Computed values

1. zinc-blende boron phosphide: r2SCAN+rVV10 mass per unit volume 2.98 g/cc, formation energy ΔE_cp relative to the most competing phases -305 meV atom⁻¹, cohesive energy of the solid 5.42 eV atom⁻¹ [expt.: density = 2.97 g/cm³ (cubic), cohesive energy = 5.04 eV per atom (heats of formation)]
2. amorphous germanium-tellurium-selenium (7 at.% Ge, 55 at.% Te and 38 at.% Se): r2SCAN+rVV10 (remark: a learned potential made the glass) mass density ρ_m 5.183 g/cc, modulus of elasticity 17.101 GPa, mean coordination number (MCN) 2.310, mean bond length ⟨d⟩ 2.630 Å, energy of formation from the elements 0.052 eV atom⁻¹
3. V2ZrTa2N5 in P3m1, No. 156: r²SCAN mass per unit volume 10.18 g/cc, average nearest-neighbor distance 2.150 Å, lattice constant a 2.903 Å, c lattice constant 13.98 Å, mean distance d_avg of the 6 nearest atoms from the Zr site 2.290 Å
4. amorphous ITZO (In:Sn:Zn = 41:32:27): r2SCAN+rVV10 (remark: a learned potential made the glass) mass density ρ_m 6.527 g/cc, modulus of elasticity 114.717 GPa, average number of nearest neighbors per cation 5.355, mean bond length ⟨d⟩ 2.093 Å, energy of formation from the elements -1.727 eV atom⁻¹
5. Sb4S3 in R-3m, No. 166: r2SCAN+rVV10 mass per unit volume 5.230 g/cc, average nearest-neighbor distance 2.768 Å, lattice constant a 4.022 Å, average distance from the Sb site to the atoms in its nearest-neighbour shell 2.812 Å
6. Al2MnGeO6 in R3, No. 146: r2SCAN+U mass per unit volume 4.93 g/cc, formation energy ΔE_cp relative to the most competing phases 68 meV atom⁻¹
7. rock-salt yttrium phosphide in Fm-3m, No. 225: r2SCAN+rVV10 mass per unit volume 4.38 g/cc, formation energy ΔE_cp relative to the most competing phases -271 meV atom⁻¹, cohesive energy of the solid 5.83 eV atom⁻¹, density of states at the Fermi level 0.08 per eV per atom [expt.: density = 4.32 g/cm³ (X-ray), cohesive energy = 1051 kJ/mol (heats of formation)]
8. Y3O4F in Cc: r²SCAN mass per unit volume 5.00 g/cc, cohesive energy of the solid 6.92 eV atom⁻¹
9. Mo31HfS64 in P-6m2, No. 187: r2SCAN+rVV10 mass per unit volume 4.97 g/cc, formation energy ΔE_cp relative to the most competing phases 17 meV atom⁻¹, cohesive energy of the solid 5.06 eV atom⁻¹
10. SnAlInO4 in Pc, No. 7: r²SCAN mass per unit volume 5.88 g/cc, formation energy ΔE_cp relative to the most competing phases 75 meV atom⁻¹, cohesive energy of the solid 5.11 eV atom⁻¹
11. Ta2Si3As in P4/nmm, No. 129: r²SCAN mass per unit volume 9.16 g/cc, formation energy ΔE_cp relative to the most competing phases 59 meV atom⁻¹, cohesive energy of the solid 5.91 eV atom⁻¹, density of states at the Fermi level 0.29 per eV per atom
12. AuCu in R-3m: r²SCAN mass per unit volume 14.53 g/cc, average nearest-neighbor distance 2.675 Å, lattice constant a 2.856 Å, c lattice constant 12.64 Å, mean distance d_avg of the 12 nearest atoms from the Cu site 2.766 Å [expt.: AuCu (tetra-auricupride, P4/mmm): density = 15.03 g/cm³]
13. TiAs in P63/mmc: r2SCAN+rVV10 mass per unit volume 5.95 g/cc, formation energy ΔE_cp relative to the most competing phases -148 meV atom⁻¹, cohesive energy of the solid 5.07 eV atom⁻¹, density of states at the Fermi level 0.46 per eV per atom
14. amorphous Al-B-Na-Si-O (cation ratio Al:B:Na:Si = 53:26:12:9): r2SCAN+rVV10 (remark: a learned potential made the glass) dens. 2.57 g/cc
15. TcMo2Ge3Si3 in P2_12_12_1, No. 19: r²SCAN mass per unit volume 7.42 g/cc, formation energy ΔE_cp relative to the most competing phases 40 meV atom⁻¹, cohesive energy of the solid 5.10 eV atom⁻¹, density of states at the Fermi level 0.23 per eV per atom
16. C10H7F3O3 in P-1, No. 2: r2SCAN+rVV10 mass per unit volume 1.74 g/cc
17. Nb3TiN3 in Immm: r²SCAN mass per unit volume 7.531 g/cc, average nearest-neighbor distance 2.129 Å, lattice constant a 4.361 Å, b lattice parameter 4.392 Å, c lattice constant 8.488 Å, mean distance d_avg of the 4 nearest atoms from the Ti site 2.123 Å
18. CuBi in Pmma: optB86b-vdW mass per unit volume 10.41 g/cc, density of states at the Fermi level 0.34 per eV per atom
19. orthorhombic antiperovskite Sr3SiO: r2SCAN+rVV10 mass per unit volume 4.03 g/cc, formation energy ΔE_cp relative to the most competing phases -24 meV atom⁻¹, cohesive energy of the solid 4.23 eV atom⁻¹
20. Al2Cu3Sc in Cmmm, No. 65: r²SCAN mass per unit volume 5.44 g/cc, formation energy ΔE_cp relative to the most competing phases 23 meV atom⁻¹, cohesive energy of the solid 4.20 eV atom⁻¹, density of states at the Fermi level 0.38 per eV per atom
21. gadolinium iron garnet (Fe5Gd3O12): GGA-PBEsol (remark: doubtful: the run may have ended in a false, metastable or unconverged electronic or spin state) mass per unit volume 6.841 g/cc, average nearest-neighbor distance 1.945 Å, lattice constant a 12.23 Å, average distance from the Fe site to the atoms in its nearest-neighbour shell 1.891 Å [expt.: density = 6.44 g/cm³ (garnet), a = 12.471 Å (garnet, 298 K)]
22. In4AuAg in P-6m2, No. 187, 3 + 3 superlattice: r²SCAN mass per unit volume 9.260 g/cc, average nearest-neighbor distance 2.870 Å, lattice constant a 3.460 Å, c lattice constant 39.65 Å, average bond length from Ag to its 6 closest atoms 2.903 Å, average bond length from Au to its 6 closest atoms 2.837 Å
23. SnHgCu2Te3Se in Cm, No. 8: r²SCAN mass per unit volume 6.541 g/cc, average nearest-neighbor distance 2.548 Å, lattice constant a 8.710 Å, b lattice parameter 8.719 Å, c lattice constant 7.449 Å, conventional-cell β 125.4 °
24. 2H-niobium disulfide: rev-vdW-DF2 mass per unit volume 4.45 g/cc, formation energy ΔE_cp relative to the most competing phases 13 meV atom⁻¹, density of states at the Fermi level 0.96 per eV per atom [expt.: density = 4.41 g/cm³ (hexagonal)]